First-principles data

| Compound | Space group | Case | Theory | Mean width of the phonons, as a share of their frequency, at 300 K by the Boltzmann equation in r2SCAN+U [%] | Share of the lattice thermal conductivity that is tunnelling between modes at 300 K by the Boltzmann equation in r2SCAN+U [%] |
|---|---|---|---|---|---|
| orthorhombic LiMnVO4 (lithium manganese vanadium oxide) | Cmcm, orthorhombic | temperature: 300 | Boltzmann equation in r2SCAN+U | 4.23 | 6.77 |